DFT results

Within HSE06, of the electrons alone, at long wavelengths, BaWNF5 (Cm) is found to have a birefringence δ of 0.152 and a n of 1.595.

Within r²SCAN, SrCaAgAu (Amm2, no. 38) is found to have a CIE 1976 lightness of 79, a CIELAB red-green coordinate a* of 3, a CIELAB b* of 2 and a CIE 1976 a,b chroma of 3.

Ba4As2O (Cmce, no. 64) was studied in r2SCAN+rVV10, where its elastic stiffness C44 equals 22.5 GPa, its elastic stiffness C55 equals 31.2 GPa and its elastic stiffness C66 equals 19.7 GPa.

L12 NbRh3 was studied in r²SCAN, where its principal component of the electric field gradient at the niobium site equals 0.00 ×10²¹ V/m², its principal component of the electric field gradient at the rhodium site equals -3.19 ×10²¹ V/m² and its asymmetry parameter of the electric field gradient at Rh equals 0.00.

Sr3Mg7Au4 (C2/m, no. 12) was studied in r²SCAN, where its width of the photon-energy range with hyperbolic dispersion equals 0.00 eV and its absorptive part ε2 of the interband dielectric function averaged from 800 to 2500 nm equals 47.

Within r2SCAN+rVV10, C5H11N2O5P (P-1, no. 2) is found to have an elastic stiffness C24 of -1.4 GPa, an elastic stiffness C25 of 0.9 GPa, an elastic stiffness C26 of -12.5 GPa, an elastic stiffness C34 of -1.0 GPa, an elastic stiffness C35 of -4.4 GPa and an elastic stiffness C36 of -2.8 GPa.

Sr3Al2Ge4 (C2/m, no. 12) was studied in HSE06+SOC, where its Seebeck coefficient α (undoped, direction of maximum σ, T = 300 K) equals 1 μV K⁻¹, its Seebeck coefficient α (undoped, direction of maximum σ, T = 600 K) equals -48 μV K⁻¹, its Seebeck coefficient α (undoped, direction of maximum σ, T = 900 K) equals -79 μV K⁻¹, its Seebeck coefficient S of the undoped material at 300 K along the axis of second-highest conductivity equals 30 μV K⁻¹, its Seebeck coefficient S of the undoped material at 600 K along the axis of second-highest conductivity equals 69 μV K⁻¹ and its Seebeck coefficient S of the undoped material at 900 K along the axis of second-highest conductivity equals 87 μV K⁻¹.

Within r2SCAN+rVV10, GeAs2O7 (P1, no. 1) is found to have a net magnetization of 0.00 μB/atom.